Simulation summary

When tetragonal CaCu₂SiP (No. 107) is calculated with HSE06 hybrid DFT, the minimum optical phonon frequency ω_min at the Γ point (imaginary modes negative) is 107.2 cm^-1. When monoclinic K₅AtO₆ (No. 12) is calculated with r2SCAN meta-GGA, the conduction-band effective mass is 0.80 mₑ.